Simulation summary

tetragonal Ti2Nb2Mo2CoCu in P-4m2; HSE06 (remark: another spin order may be lower); total magnetic moment per formula unit: 1.25 μB
monoclinic Mg5MnS6 in C2/m; LDA (remark: other calculations of this phase find no net moment); total spin moment: 5.00 μB per formula unit
In2GeSe in I-42d; HSE06; total magnetic moment: 0.00 μB/formula unit
monoclinic In2B3 in C2/m; r²SCAN; magnetic moment: 0.00 μB/formula unit
orthorhombic VFeH in Pmma; r²SCAN; net magnetic moment: 0.00 μB/formula unit
trigonal LaAlTeO6 in P312; r²SCAN; total spin moment per formula unit: 0.00 μB
SrOsTeO6 in P312; r²SCAN; net magnetic moment: 0.00 μB per formula unit
hexagonal K3VGe2O7 in P63/mmc; r²SCAN (remark: another spin order may be lower); total magnetic moment: 2.00 μB per formula unit
trigonal cadmium pertechnetate in P-3m1; r²SCAN; magnetic moment: 0.00 μB per formula unit
orthorhombic LiCu5HfWTe8 in Imm2; HSE06; magnetic moment: 0.00 μB/formula unit
monoclinic YCu3O3 in P2/c; r²SCAN; total magnetic moment: 0.00 μB per formula unit
tetragonal KTaMoO6 in P4bm; r²SCAN+rVV10; net moment per formula unit: 0.00 μB
monoclinic AgSnF8 in Cm; PBE; magnetic moment per formula unit: 0.00 μB
Ti3TaFe8AlSi3 in Pm-3m; r²SCAN; total spin moment: 0.00 μB/formula unit
C5H3O2N2Cl in P1; r²SCAN+D4; magnetic moment per formula unit: 0.00 μB
monoclinic BaPd2S4 in P21/m; r²SCAN; net magnetic moment: 0.00 μB per formula unit
tetragonal Fe3Al2 in I41/amd; r²SCAN; M_tot: 0.00 μB per formula unit
trigonal V3S3Se2Te in P3m1; optPBE-vdW (remark: another spin order may be lower); total spin moment per formula unit: 2.43 μB
monoclinic Ti2VO6 in Cc; r²SCAN+U; magnetic moment per formula unit: 1.00 μB
Zr5Si4 in P41212; r²SCAN; total magnetic moment: 0.00 μB per formula unit
trigonal Eu2SeBr2 in P-3m1; r²SCAN+rVV10; magnetic moment: 14.0 μB per formula unit
IrRhCo2 in I-4m2; rev-vdW-DF2; total magnetic moment: 2.44 μB per formula unit
tetragonal bismuth oxide bromide; HSEsol; total magnetic moment: 0.00 μB/formula unit
orthorhombic Ti3Nb3HgIn in Pmm2; r²SCAN; total magnetic moment per formula unit: 0.00 μB